Simulation summary

## YFeC in P4₂/mmc, #131, point defect Zn_Fe, on 1 of 8 sublattice sites
r2SCAN results
remark: doubtful: the cells may be in different spin or electronic states, so their differences needn't come from the stated change
N(E) within ~0.4 eV of E_F: 0.476 states/eV per atom
degree of spin polarisation around E_F: -29.39 %
total magnetic moment per cell: 11.17 μ_B
largest atomic spin magnetic moment: 2.366 μ_B

## Nb₂S₉ in P-1, #2, (0 1 -1) face, terminated by 3 S, with S beneath
r2SCAN+rVV10 results
outward relaxation of surface S atoms relative to the slab center: 0.02 Å

## Pd₃Ni₄ in Imm2, #44, ferromagnetically ordered
HISS results
magnetic moment per atom: 0.7 μ_B/atom

## CaNi₂As₂ in I4/mmm, #139
r2SCAN results
V_zz(Ca): -0.63 ×10²¹ V/m²
calcium electric field gradient (EFG) asymmetry parameter: 0.00
modulus of the calcium nuclear quadrupole coupling e²Qq/h: 0.620 MHz
highest pure quadrupole resonance frequency of calcium: 0.133 MHz
V_zz(Ni): 1.59 ×10²¹ V/m²
nickel electric field gradient (EFG) asymmetry parameter: 0.00